First-principles data

CuIn4 (C2/m) by PBE -> unit cell volume 241.6 Å³, number of atoms in the cell 10